r²SCAN run on scheelite-type ScVO4 [I41/a] finished: a-axis lattice thermal conductivity at room temperature (r2SCAN, phonon BTE) = 6.11 W/(m·K), lattice thermal conductivity along the b axis at room temperature (BTE, r2SCAN) = 6.11 W/(m·K), lattice thermal conductivity κ_L in the c direction at room temperature from the phonon BTE with the r2SCAN functional = 4.17 W/(m·K), cutoff MFP giving half of the total lattice thermal conductivity at room temperature by the BTE with the r2SCAN meta-GGA = 7.6 nm, isotope-pure κ_ph at room temperature, averaged over directions (BTE, r2SCAN) = 5.47 W/(m·K), 4ph scattering rate Γ_4ph normalised by the total rate for heat-carrying modes at room temperature (BTE with r2SCAN force constants) = 4.0 %